Computed values

## Mg4Sb2O9 (P-3c1), interstitial O
HSE06 hybrid DFT results
double donor level (+2/+1) above Ev: 0.35 eV
double donor level (+2/+1) below Ec: 4.47 eV
donor level (+1/0) above Ev: 0.67 eV
donor level (+1/0) below Ec: 4.16 eV
transition level (0/−2) above Ev: 3.74 eV
transition level (0/−2) below Ec: 1.08 eV

## ferroelectric orthorhombic HfO2, complex of an aluminum dopant on a hafnium site and a hydrogen interstitial defect (Al_Hf–H_i)
PBE0 results
donor level (+1/0) above Ev: 0.87 eV
transition level (0/−2) above Ev: 4.88 eV

## AgIn5Se8 (#111), fluorine dopant on a selenium site (FSe), Wyckoff position 4n (0.28, 0.28, 0.88)
HSE06 hybrid DFT results
donor level (+1/0) above Ev: 1.17 eV
donor level (+1/0) below Ec: 0.02 eV

## hexagonal Y2O2S, missing sulfur atom (VS)
r2SCAN with HSE06 band edges results
remark: further charges may be stable
double donor level (+2/+1) above Ev: 2.08 eV
double donor level (+2/+1) below Ec: 2.05 eV
donor level (+1/0) above Ev: 2.98 eV
donor level (+1/0) below Ec: 1.16 eV

## fluorite CaF2, complex of an yttrium dopant on a calcium site and a hydrogen interstitial defect (Y_Ca–H_i)
PBE0 results
remark: the host may rearrange around Y_Ca–H_i(-1); the host may rearrange around Y_Ca–H_i(-2)
double acceptor level (−1/−2) above Ev: 9.81 eV

## Ba2CaTeO6 (#225), calcium on the barium site (CaBa)
r2SCAN with HSE06 band edges results
donor level (+1/0) above Ev: 0.64 eV
donor level (+1/0) below Ec: 4.58 eV
transition level (0/−2) above Ev: 4.62 eV

## alpha-Al2O3, complex of a magnesium dopant on an aluminum site and a missing oxygen atom (MgAl–VO)
HSE06 hybrid DFT results
remark: at or just beyond a band edge in HSE06
transition level (−1/−3) above Ev: 8.36 eV
transition level (−1/−3) below Ec: -0.25 eV

## Cu3POSe3 (#8), fluorine dopant on an oxygen site (FO)
r2SCAN with HSE06 band edges results
transition level (+1/−1) above Ev: 0.21 eV
transition level (+1/−1) below Ec: 1.05 eV

## SrNiF6 (R-3m), O on F's site
HSE06 hybrid DFT results
donor level (+1/0) above Ev: 1.19 eV
donor level (+1/0) below Ec: 2.75 eV

## 3R-MoTe2 (#160), tantalum dopant on a molybdenum site (TaMo)
r2SCAN+rVV10 with HSE06 band edges results
acceptor level (0/−1) above Ev: 0.08 eV
acceptor level (0/−1) below Ec: 1.17 eV

## K2MgH4 (#139), magnesium self-interstitial (Mg_i)
HSE06 hybrid DFT results
remark: further charges may be stable
double donor level (+2/+1) above Ev: 2.97 eV
double donor level (+2/+1) below Ec: 1.54 eV
donor level (+1/0) above Ev: 3.14 eV
donor level (+1/0) below Ec: 1.37 eV

## SiSe2 (#14), silicon on the selenium site (SiSe), 4e Wyckoff site, (x, y, z) = (0.16, 0.03, 0.2)
r2SCAN+rVV10 with HSE06 band edges results
donor level (+1/0) above Ev: 0.52 eV
donor level (+1/0) below Ec: 2.57 eV
acceptor level (0/−1) above Ev: 2.06 eV
acceptor level (0/−1) below Ec: 1.03 eV
double acceptor level (−1/−2) above Ev: 2.65 eV
double acceptor level (−1/−2) below Ec: 0.44 eV

## AgP15 (#2), hydrogen interstitial defect (H_i)
HSE06 hybrid DFT results
transition level (+1/−1) above Ev: 1.38 eV
transition level (+1/−1) below Ec: 0.26 eV

## GeSi3 (#115), aluminum dopant on a germanium site (AlGe)
r2SCAN with HSE06 band edges results
acceptor level (0/−1) above Ev: 0.03 eV
acceptor level (0/−1) below Ec: 0.90 eV

## Li2PdO2 (#71), zinc dopant on a lithium site (ZnLi)
r2SCAN with HSE06 band edges results
remark: further charges may be stable
donor level (+1/0) above Ev: 2.18 eV
donor level (+1/0) below Ec: 1.01 eV

## scheelite-type ZrGeO4, chlorine dopant on an oxygen site (ClO)
r2SCAN with HSE06 band edges results
transition level (+1/−1) above Ev: 4.83 eV

## 4H-SiC (#186), complex of carbon on the silicon site and a nitrogen interstitial defect (C_Si–N_i)
r2SCAN meta-GGA results
remark: C_Si–N_i(+1) can rearrange into a lower defect; the host may rearrange around C_Si–N_i(+1); C_Si–N_i(0) can rearrange into a lower defect; C_Si–N_i can rearrange into a lower defect
donor level (+1/0) above Ev: 1.14 eV

## α-Mg2V2O7, vanadium on the magnesium site, 4e Wyckoff site, (x, y, z) = (0.15, 0.12, 0.46)
HSE06 hybrid DFT results
acceptor level (0/−1) above Ev: 3.95 eV
acceptor level (0/−1) below Ec: 0.84 eV
double acceptor level (−1/−2) above Ev: 3.96 eV
double acceptor level (−1/−2) below Ec: 0.82 eV

## Ba2ZrTiO6 (#225), titanium on the zirconium site (TiZr)
DD-RSH-CAM results
transition level (+2/0) above Ev: 1.67 eV
transition level (+2/0) below Ec: 3.21 eV
acceptor level (0/−1) above Ev: 4.04 eV
double acceptor level (−1/−2) above Ev: 4.19 eV

## triclinic BiNbO4, niobium self-interstitial (Nb_i)
DD-RSH-CAM results
remark: further charges may be stable
donor level (+1/0) above Ev: 3.44 eV
donor level (+1/0) below Ec: 1.01 eV
acceptor level (0/−1) above Ev: 3.85 eV
acceptor level (0/−1) below Ec: 0.60 eV

## Pb2ZrTiO6 (#160), niobium dopant on a zirconium site (NbZr)
HSE06 hybrid DFT results
donor level (+1/0) above Ev: 3.28 eV
donor level (+1/0) below Ec: 0.62 eV
acceptor level (0/−1) above Ev: 3.48 eV
acceptor level (0/−1) below Ec: 0.42 eV

## Ca5Bi3F (#140), missing calcium atom (VCa), at fractional coordinates (0.15, 0.65, 0.14), position 16l
r2SCAN+rVV10 with HSE06 band edges results
remark: further charges may be stable
double acceptor level (−1/−2) above Ev: 0.15 eV
double acceptor level (−1/−2) below Ec: 0.27 eV

## GaAl3N4 (#8), iron dopant on a gallium site (FeGa)
HSE06 hybrid DFT results
donor level (+1/0) above Ev: 0.35 eV
donor level (+1/0) below Ec: 4.54 eV
acceptor level (0/−1) above Ev: 3.27 eV
acceptor level (0/−1) below Ec: 1.62 eV

## SrB2O4 (#60), missing oxygen atom (VO), 8d: 0.09, 0.24, 0.59
HSE06 hybrid DFT results
transition level (+2/0) above Ev: 3.66 eV
transition level (+2/0) below Ec: 3.17 eV
acceptor level (0/−1) above Ev: 6.68 eV
acceptor level (0/−1) below Ec: 0.15 eV